Calculated properties

tetragonal Au4Cu (I4/mmm) was studied in r2SCAN, where its formation enthalpy equals 0.0 eV per atom.
tetragonal La2SnBi4 (I4/mmm) was studied in r²SCAN+rVV10, where its imaginary part of the interband dielectric function at 3 eV equals 14 and its imaginary part of the interband dielectric function at 5 eV equals 6.1.
Within r²SCAN with spin–orbit coupling, conduction electrons in tetragonal Ba3TiO5 (I4/mcm) is found to have a thermopower at 300 K for a doping level of 1e+18 cm⁻³ of -623 uV/K, a thermopower at 300 K for a doping level of 1e+19 cm⁻³ of -426 uV/K, a thermopower at 300 K for a doping level of 1e+20 cm⁻³ of -241 uV/K and a thermopower at 300 K for a doping level of 1e+21 cm⁻³ of -84 uV/K.
Holes in RbLiMoO4 (Cc) was studied in r²SCAN with spin–orbit coupling (remark: The holes are so heavy that they may hop rather than move in bands, which the calculation assumes), where its thermopower at 300 K for a doping level of 1e+18 cm⁻³ equals 753 uV/K, its thermopower at 300 K for a doping level of 1e+19 cm⁻³ equals 555 uV/K, its thermopower at 300 K for a doping level of 1e+20 cm⁻³ equals 358 uV/K and its thermopower at 300 K for a doping level of 1e+21 cm⁻³ equals 165 uV/K.
LiYb4AuO8 (Cmmm) was studied in r2SCAN, where its effective mass of electrons equals 25.00 m₀.
cubic LiCo5S8 (F-43m) (at 600 K) was studied in r2SCAN, where its cubic anharmonicity of the forces at classical thermal amplitudes as a percentage of the harmonic term equals 23, its percent 4-phonon contribution to τ⁻¹ of heat-carrying phonons equals 8 and its percentage contribution of tunneling to thermal conductivity equals 3.
tetragonal MoFeRh2 (I4/mmm) was studied in r2SCAN, where its L* value equals 83, its CIELAB a* equals 1, its CIELAB b* equals -2 and its C* value in CIELAB color space equals 2.
orthorhombic MgZnHfO4 (Imma) was studied in AK13 (remark: doubtful), where its mh* (harmonic average over directions) equals 1.643 m₀.